According to MACE-MPA-0+D3(BJ) (machine-learned potential), 6H-PbI₂ has a volume of the conventional unit cell (9 atoms) of 382.6 Å³.
According to r2SCAN meta-GGA, Au₉In₃Bi₂Sb (space group R3) has a volume of the conventional unit cell (hexagonal axes) of 1032 Å³, a number of formula units Z of 3 and a volume per atom of 22.94 Å³.
According to r²SCAN+rVV10, Li₂CuN (space group P-3m1) has a volume of the conventional unit cell (Z = 1) of 42.20 Å³.
According to PET-MAD-S 1.6 (machine-learned potential), Ba₄Au₂CuAgAs₄ (space group Imm2) has a volume of the conventional unit cell (24 atoms) of 647.8 Å³.
At the DFT-LDA level, Au2MgZn (space group P4/mmm) shows a volume of the conventional unit cell of 63.28 Å³ and a number of formula units Z of 1.
At the HSE06+D3 level, AlSe (space group P6₃/mmc) shows a volume of the conventional unit cell of 191.0 Å³ and a number of formula units Z of 4.
At the BLYP level, SnSSe (space group I4₁md) shows a volume of the conventional unit cell (Z = 8) of 683.8 Å³.
At the PET-OMAD-S (machine-learned potential) level, MgHgSe₂ (space group Pmn2₁) shows a volume of the conventional unit cell of 219.3 Å³ and a number of formula units Z of 2.
According to PET-MAD-S 1.6 (machine-learned potential), Li3Bi (space group P63/mmc) has a volume of the conventional unit cell of 160.5 Å³ and a number of formula units Z of 2.
At the r2SCAN meta-GGA level, NiO (space group P42/mmc) shows a volume of the conventional unit cell (Z = 2) of 38.58 Å³.
At the rev-vdW-DF2 level, Pt₇Zn (space group Fm-3m) shows a volume of the conventional unit cell of 487.4 Å³ and a number of formula units Z of 4.
At the DFT (PBEsol) level, Sc₃Ga₄ (space group Immm) shows a volume of the conventional unit cell of 254.4 Å³, a number of atoms in the cell of 14 and a volume per atom of 18.17 Å³.
At the DFT-LDA level, ZrGeO4 (space group Cmmm) shows a volume of the conventional unit cell (12 atoms) of 129.8 Å³ and a volume per atom of 10.81 Å³.
At the PET-OMat-S (machine-learned potential) level, TiAg (space group P4/nmm) shows a volume of the conventional unit cell of 68.75 Å³, a number of atoms in the cell of 4 and a volume per atom of 17.19 Å³.
According to GFN1-xTB (tight binding), Mo₂SSe₃ (space group P3m1) (remark: doubtful: it relaxed to a cell whose proportions differ from the given one's by over 8%) has a volume of the conventional unit cell of 117.6 Å³ and a number of formula units Z of 1.
At the DFT (PBEsol) level, Mg₂TiSiO₆ (space group R3) shows a volume of the conventional unit cell (hexagonal axes) of 284.5 Å³ and a number of formula units Z of 3.
According to DFT (PBE), SiO2 (space group I-42d) has a volume of the conventional unit cell (Z = 12) of 523.8 Å³ and a volume per atom of 14.55 Å³.
According to PET-OMat-S (machine-learned potential), Ag₂GaAl₂ (space group P2/m) has a volume of the conventional unit cell of 90.66 Å³ and a number of formula units Z of 1.
According to DFT (PBEsol), Tl₄SeS₃ (space group Fmm2) has a volume of the conventional unit cell of 829.8 Å³ and a number of formula units Z of 4.
According to PET-OMAD-S (machine-learned potential), Nb2Zr3N5 (space group R-3m) has a volume of the conventional unit cell (hexagonal axes) of 337.3 Å³, a number of atoms in the cell of 30 and a volume per atom of 11.24 Å³.
According to CHGNet 0.3.0 (machine-learned potential), Pb2ZrHfO6 (space group Pmm2) has a volume of the conventional unit cell of 149.3 Å³ and a number of formula units Z of 1.
According to DFT (PBEsol), 3R-CaGe₂ (space group R-3m) has a volume of the conventional unit cell (hexagonal axes, Z = 3) of 210.6 Å³.
At the SevenNet-0 (machine-learned potential) level, ZrTa₂Al₄ (space group I4/mmm) shows a volume of the conventional unit cell of 252.9 Å³, a number of atoms in the cell of 14 and a volume per atom of 18.07 Å³.
According to r2SCAN meta-GGA, Mo₂NiAs (space group P2₁/m) has a volume of the conventional unit cell (8 atoms) of 112.7 Å³.